Calculated properties

AlYBaO$_{4}$ (#74)
functional: HSE06 hybrid DFT
cell volume: 408.5 Å³
number of atoms in the cell: 28

SnGeSi6O16 (C2)
functional: DFT (PBEsol)
cell volume: 735.9 Å³
number of formula units Z: 2